DFT results

r²SCAN gives the yttrium zinc phosphide YZn3P3 (P6_3/mmc, #194) a magnetic moment of 0.00 μB/formula unit. r²SCAN gives the Sc-Ir-Al compound Sc2Ir3Al9 (C2/c, #15) a total magnetic moment per formula unit of 0.00 μB. r²SCAN predicts that K2Ge(OH)6 (R-3, #148) has a net magnetic moment of 0.00 μB/formula unit. r²SCAN predicts that Rh8Ag4Te5 (I4/m) has a magnetic moment of 0.00 μB per formula unit. r²SCAN predicts that Ti5Si2C3 (R-3m) has a magnetic moment of 0.00 μB/formula unit. r²SCAN predicts that suolunite (Ca2Si2O5(OH)2·H2O) (Fdd2, #43) has a magnetic moment per formula unit of 0.00 μB. PBE predicts that the molybdenum platinum boride Mo2PtB2 (Immm, #71) has a total spin moment of 0.00 μB/formula unit. r²SCAN+rVV10 predicts that the thallium indium sulfide Tl3InS2 (P3m1, #156) has a total magnetic moment per formula unit of 0.00 μB. r²SCAN+U predicts that the cadmium manganese uranium oxide CdMn2UO6 (P-1, #2) has a total spin moment of 0.00 μB/formula unit. PBE predicts that the potassium palladium oxide KPd2O3 (R-3m, #166) has a net magnetic moment of 0.00 μB/formula unit. SOGGA gives the Rh-Co-Ni compound RhCo5Ni (Cm, #8) (remark: another spin order may be lower) a magnetic moment of 9.56 μB/formula unit. r²SCAN predicts that the vanadium tungsten oxide VWO4 (P2_12_12, #18) has a total magnetic moment of 0.00 μB per formula unit. r²SCAN predicts that KTl3UO5 (Cm) has a magnetic moment of 0.00 μB/formula unit. HSE06+D3 gives LaOI (P4/nmm, #129) a total spin moment per formula unit of 0.00 μB. r²SCAN gives Cs2PdSi5S12 (I4/mcm) a magnetic moment of 0.00 μB per formula unit. r²SCAN predicts that the Mn-Sn compound MnSn2 (I4/mcm, #140) (remark: other calculations of this phase find no net moment) has a total spin moment of 3.50 μB per formula unit. r²SCAN+rVV10 predicts that the Hf-Au compound HfAu3 (Pmmn, #59) has a magnetic moment of 0.00 μB/formula unit. AM05 predicts that D03-ordered Fe3Al has a net moment of 5.84 μB/formula unit. r²SCAN gives the Cr-Ni-Cu compound Cr2NiCu (P4/mmm, #123) a magnetic moment of 0.00 μB/formula unit. r²SCAN predicts that the Mn-Ga-Sn compound Mn6GaSn (P-6m2, #187) has a total spin moment of 12.52 μB per formula unit. PBEsol gives Co2Ru2GeSi (P4mm) (remark: another spin order may be lower) a total magnetic moment of 2.23 μB per formula unit. r²SCAN gives In4Se5S (P1, #1) a total spin moment per formula unit of 0.00 μB. r²SCAN+rVV10 gives MgMoSeO6 (P21212) a total spin moment of 0.00 μB/formula unit. r²SCAN+rVV10 predicts that AgIn2PSe2 (I-4m2) has a total magnetic moment of 0.00 μB per formula unit. r²SCAN gives the gallium hafnium oxide Ga2HfO5 (Pnnm, #58) a magnetic moment of 0.00 μB per formula unit. PBE gives the nickel manganese chloride NiMn2Cl6 (C2/m, #12) a magnetic moment per formula unit of 0.00 μB. r²SCAN predicts that GdAgTl6 (Fm-3m) has a magnetic moment of 0.00 μB per formula unit. r²SCAN+U gives Sr4Cr3O10 (I4/mmm) a net magnetic moment of 0.00 μB per formula unit. PBE predicts that the nickel platinum fluoride NiPtF6 (P-31c, #163) has a total magnetic moment of 0.00 μB per formula unit. PBEsol gives the scandium germanide ScGe (Cmcm, #63) a net moment per formula unit of 0.00 μB. r²SCAN+U gives FeAsO3 (R-3, #148) a total spin moment of 0.00 μB/formula unit. r²SCAN predicts that the barium strontium ruthenium oxide Ba2SrRuO6 (I4/m, #87) has a net magnetic moment of 2.0 μB/formula unit.